Calculated properties

1. augelite (Al₂H₃O₇P): DFT (r2SCAN) ΔEf -2.35 eV atom⁻¹
2. Sc5Ni2 (C2/c): DFT (r2SCAN) average Bader charge of Sc 1.15 e, average Bader charge of Ni -2.88 e
3. LiMnVF6 (P321): r2SCAN+U vibrational free energy at 50 K 54 meV atom⁻¹, vibrational free energy at 100 K 52 meV atom⁻¹, vibrational free energy at 200 K 42 meV atom⁻¹, vibrational free energy at 298 K 23 meV atom⁻¹, vibrational free energy at 600 K -73 meV atom⁻¹, vibrational free energy at 1000 K -258 meV atom⁻¹
4. Ac₂Ni₂Se (R3̄m): r2SCAN+rVV10 shortest Ni–Ni bond length 2.41 Å, first-neighbor distance r(Ac–Ni) 3.13 Å, first-neighbor distance r(Ac–Se) 3.22 Å
5. Cl₈Fe₂KRb (C2/m): hybrid DFT (HSE06) largest sphere-integrated Fe moment magnitude 3.94 μ_B, largest sphere-integrated Cl moment magnitude 0.14 μ_B
6. InMnS₃Y (Cmcm): DFT (r2SCAN) (remark: has imaginary modes; without LO-TO splitting) highest Γ-point phonon frequency 334 cm^-1
7. SeTeZn₂ (Cm), F_Te defect, 2a site (0.43, 0, 0.8), most favorable growth conditions for the defect: r2SCAN+rVV10 with HSE06 band edges charge-state +1 formation energy (EF at the VB maximum) 0.54 eV, charge-state 0 formation energy (EF at the VB maximum) 2.38 eV, charge-state -1 formation energy (EF at the VB maximum) 3.23 eV
8. Ge, O migration by the interstitial mechanism, diamond-cubic, charge 0: hybrid DFT (HSE06) (remark: At the highest saddle the closed shell isn't the lowest electronic state) migration barrier in all three dimensions 2.25 eV
9. SSb₂Te₂ (R3̄m): r2SCAN + SOC (remark: The undoped crystal's own electrons and holes change the coefficient by 10 μV/K or more up to 10¹⁸ per cm³ at 300 K, up to 10¹⁹ at 600 K and up to 10¹⁹ at 900 K, and the second set's often at heavier doping and lower temperature too. Those values hang on the gap, and on giving electrons and holes the same relaxation time. r2SCAN usually makes a gap too narrow. HSE06 gives these bands a gap of 0.15 eV) S_undoped(600 K) with DOS scattering -14 uV/K, S_undoped(900 K) with DOS scattering -15 uV/K
10. ClCs₂I₅Pb (I4mm): DFT (r2SCAN) density ρ 4.669 g/cc, mean nearest-neighbour distance 3.153 Å, a-axis length 8.315 Å, lattice parameter c 11.76 Å, mean I NN distance 2.979 Å
11. Rh₈W (I4/mmm): DFT (r2SCAN) plasma frequency 5.21 eV, vF,rms 3.74 ×10⁵ m/s, ρ0λ product 7.70 ×10⁻¹⁶ Ω m², smallest principal plasma frequency 4.99 eV, largest intraband plasma frequency 5.63 eV, ρλ product along the best axis 6.43 ×10⁻¹⁶ Ω m²
12. MgP4 (P21/c), holes: HSE06 + SOC thermopower S with 1e+18 carriers/cm³ at 300 K 441 uV/K, thermopower S with 1e+19 carriers/cm³ at 300 K 258 uV/K, thermopower S with 1e+20 carriers/cm³ at 300 K 151 uV/K, thermopower S with 1e+21 carriers/cm³ at 300 K 54 uV/K
13. CN₂O₂Y₂ (P3̄m1), temperature: 600 K: DFT (r2SCAN) frequency at 50% cumulative lattice thermal conductivity 98 cm^-1, frequency at 90% cumulative lattice thermal conductivity 197 cm^-1
14. Ba₂O₆RuSc (Fm3̄m): DFT (r2SCAN) Vzz at the Ba nucleus 0.198 ×10²¹ V/m², quadrupole asymmetry parameter for barium 0.00, absolute value of the nuclear quadrupole coupling constant of barium 1.13 MHz, highest Ba NQR frequency 0.566 MHz, Vzz at the Sc nucleus -0.178 ×10²¹ V/m², quadrupole asymmetry parameter for scandium 0.00
15. CeLi₃Sc₂Te₆ (C2/m): r2SCAN+rVV10 E above hull 28 meV atom⁻¹, cohesive energy 4.13 eV atom⁻¹, density ρ 5.13 g/cc, SOC-corrected formation energy -1.404 eV atom⁻¹
16. ZnSn0.75Ge0.25As2 (I-42d), random alloy: hybrid DFT (HSE06) theoretical Eg^SOC 0.72 eV, theoretical bowing constant of the band gap 0.21 eV
17. CrPd2Au6 (C2/m), (001) surface, 18.2 Å film: DFT (r2SCAN) (remark: not the ground state) D(E) averaged from about 0.2 eV below to about 0.2 eV above EF 0.442 states/eV per atom, spin polarization P close to the Fermi level 32.31 %, maximum spin magnetic moment on a single atom 3.837 μ_B
18. Pb2ZnSnSe4 (R-3m): DFT (PBEsol) C33 86.58 GPa, C44 27.84 GPa, Hill-averaged Poisson ratio 0.382, polycrystalline longitudinal sound velocity 3.246 km/s, speed of sound (shear waves, polycrystal) 1.418 km/s, Debye temperature (elastic) 162.7 K
19. F₄MgSr (Cmcm): DFT (r2SCAN) conduction-band effective mass along b 0.54 m_0, electron m* (∥ c) 0.61 m_0, electron effective mass along a 0.63 m_0
20. Pd3PtAl3Si (R3): DFT (r2SCAN) Pd 4d electron count per atom (filled states) 9.3, mean energy of the filled palladium 4d states measured from the Fermi level -4.52 eV, Pt 5d electron count per atom (filled states) 9.0, mean energy of the filled platinum 5d states measured from the Fermi level -4.79 eV, Al 3p electron count per atom (filled states) 2.2, mean energy of the filled aluminum 3p states measured from the Fermi level -4.90 eV
21. CrCuPt₆ (Fm3̄m), P = 6 GPa: MGGAC total magnetic moment per atom 0.42 μB/atom
22. Rb2KInF6 (Fm-3m), electrons: r2SCAN + SOC thermopower S with 1e+18 carriers/cm³ at 900 K -561 uV/K, thermopower S with 1e+19 carriers/cm³ at 900 K -364 uV/K, thermopower S with 1e+20 carriers/cm³ at 900 K -178 uV/K
23. C₇H₄Ag₃O₅P (P2₁/c): r2SCAN+rVV10 shifted to the HSE06 gap refractive index at 589 nm normal to the bc plane 1.89, refractive index at 589 nm for light polarized along b 2.00, index of refraction along c at a wavelength of 589 nm 2.17
24. Cs₂Se₄SrZn₂ (C2/m): DFT (r2SCAN) r²SCAN bandgap excluding SOC 2.40 eV